Calculations on tetragonal Au1 In1 Y2 (space group No. 123) with r2SCAN meta-GGA yield an energy above hull (E_hull) of 27 meV per atom, a cohesive energy (E_coh) of 4.28 eV atom⁻¹, a DOS at the Fermi level of 0.57 per eV per atom, an unrenormalized Sommerfeld coefficient γ0 of 5.36 mJ/(mol K²), a density of 8.17 g/cm3 and a DFT+SOC formation energy of -0.783 eV atom⁻¹.
With PET-MAD, harmonic, on a structure that the potential relaxed and DFT didn't, we obtain for Mg2Sc2Te5 (space group Cm) a first phononic band gap edge ratio from a machine-learned interatomic potential (upper/lower, 1 when there is no gap) of 1, a zero-point energy from a machine-learned potential of 25.2 meV per atom and a MLIP vibrational entropy S_vib at 298 K of 358.2 J/(mol K).
With r2SCAN meta-GGA, we obtain for tetragonal La1 Sn1 Yb1 (space group No. 139) an energy above hull (E_hull) of 0.0 meV per atom, a cohesive energy (E_coh) of 3.87 eV atom⁻¹, a DOS at the Fermi level of 0.38 per eV per atom, an unrenormalized Sommerfeld coefficient γ0 of 2.70 mJ/(mol K²), a density of 7.38 g/cm3 and a DFT+SOC formation energy of -0.801 eV atom⁻¹.
Calculations on orthorhombic Ag3 Ba1 In3 (space group No. 59) with r2SCAN meta-GGA yield an energy above hull (E_hull) of 26 meV per atom, a cohesive energy (E_coh) of 2.86 eV atom⁻¹, a DOS at the Fermi level of 0.36 per eV per atom, an unrenormalized Sommerfeld coefficient γ0 of 5.88 mJ/(mol K²) and a density of 7.75 g/cm3.